r²SCAN gives scheelite-type erbium orthovanadate an rms vibrational amplitude of erbium along a single axis at T = 298 K of 0.064 Å, an rms vibrational amplitude of vanadium along a single axis at T = 298 K of 0.062 Å and an rms vibrational amplitude of oxygen along a single axis at T = 298 K of 0.081 Å. r²SCAN predicts that CaSi2B2O8 (Pnma) has an rms vibrational amplitude of calcium along a single axis at T = 298 K of 0.082 Å, an rms vibrational amplitude of silicon along a single axis at T = 298 K of 0.059 Å, an rms vibrational amplitude of boron along a single axis at T = 298 K of 0.067 Å and an rms vibrational amplitude of oxygen along a single axis at T = 298 K of 0.079 Å. r2SCAN+U predicts that Ni5Se4O12Br2 (No. 2) has an rms vibrational amplitude of nickel along a single axis at T = 298 K of 0.089 Å, an rms vibrational amplitude of selenium along a single axis at T = 298 K of 0.082 Å, an rms vibrational amplitude of bromine along a single axis at T = 298 K of 0.128 Å and an rms vibrational amplitude of oxygen along a single axis at T = 298 K of 0.098 Å. r²SCAN predicts that Ti2CaO5 (No. 55) has an rms vibrational amplitude of calcium along a single axis at T = 298 K of 0.084 Å, an rms vibrational amplitude of titanium along a single axis at T = 298 K of 0.067 Å and an rms vibrational amplitude of oxygen along a single axis at T = 298 K of 0.082 Å.